First-principles data

[r²SCAN] rock-salt TiC, titanium-vacancy-assisted migration of titanium-site silicon (remark: The C atoms round a vacancy of Ti can bond to each other in many ways, of which a search meets only some): migration barrier (in all three dimensions) = 5.77 eV, top of the highest hop in which the guest moves = 5.12 eV
[r²SCAN] HfTi2SiO8 [Cmm2]: mean electron effective mass = 1.43 m_e
[RPA@r2SCAN] InAu2Sb [P4/mmm] (remark: doubtful: it includes the strain energy of another functional's geometry): formation energy = -0.07 eV/atom
[r2SCAN+U] LiVO2 [C2/m, monoclinic]: shear modulus = 82.0 GPa, Young's modulus = 203 GPa, Poisson ratio = 0.24, density = 4.17 g/cm³, hydrostatic bulk modulus = 128 GPa, universal anisotropy index = 0.76; vs measured: LiVO2 (R-3m): density 4.4 g/cm³
[r²SCAN] HgCd3Te4 [P-43m, cubic], Te 3d XPS peak, reference: NiTe2, in space group 164: binding energy from the valence band top = 572.10 eV, binding energy shift = -0.52 eV, initial state part of the shift = -1.31 eV, screening part of the shift = 0.79 eV
[CAM-B3LYP+SOC] HgZn3Se2Te2 [R3m, rhombohedral], +1% uniaxial deformation along [1-100]: calculated smallest direct gap = 2.425 eV, energy relative to the unstrained cell = 0.547 meV/atom, uniaxial stress, positive in tension = 0.653 GPa
[r2SCAN+rVV10 with HSE06 band edges] CdAlSbTe [R3m, rhombohedral], tellurium vacancy (VTe) (remark: further charges may be stable): transition level above valence band (+2/0) = 0.23 eV, transition level below conduction band (+2/0) = 1.55 eV, transition level above valence band (0/-2) = 1.31 eV, transition level below conduction band (0/-2) = 0.47 eV
[r²SCAN] Zr3GaC [Cmcm, orthorhombic]: plasma energy (a) = 5.4 eV, plasma energy (b) = 2.5 eV, plasma energy (c) = 2.7 eV
[r2SCAN+rVV10] Rb2PoBr6 [I4/m, tetragonal]: energy above hull = 0.0 meV/atom, cohesive energy = 2.71 eV/atom, density = 4.53 g/cm³, formation energy with spin-orbit coupling = -1.210 eV/atom
[r²SCAN] Y6Pt13Ga4 [Im-3m]: mean Bader basin volume (Y) = 14.5 Å³, mean Bader basin volume (Pt) = 22.2 Å³, mean Bader basin volume (Ga) = 13.3 Å³
[r2SCAN+rVV10] F-43m CdS(100) on Pca21 PtGeSe(010): work of separation = 0.69 J/m², shortest distance across = 2.83 Å, interface dipole = -0.51 eV
[r²SCAN] SrPd8Cu4 [I4/mmm, tetragonal]: states at the Fermi level = 0.57 per eV per atom
[r2SCAN+rVV10] Ca2Ge (011) [Pnma] with a LaMg3 (110) [Fm-3m] overlayer (remark: this method failed a lab check: work of separation): work of separation = 1.27 J/m²
[r2SCAN+U] KLi2MoF6 [C2, monoclinic]: electron density of states mass = 0.41 m_e, effective density of conduction states at 300 K = 6.5e+18 per cm³, distance to the next conduction band of its spin = 0.66 eV, distance to the conduction bottom of the other spin = 0.23 eV, hole mass = 22 m_e, hole density of states mass = 21 m_e
[r2SCAN+rVV10] P6322 BaAl2O4(10-10) on Pnnm FeAs2(010): work of separation = 0.88 J/m², shortest distance across = 1.91 Å, interface dipole = -0.34 eV
[HSE06 with spin–orbit coupling] ZrSe3 [P21/m]: undoped carriers of each sign (600 K) = 1.1e+16 per cm³, undoped carriers of each sign (900 K) = 4.5e+17 per cm³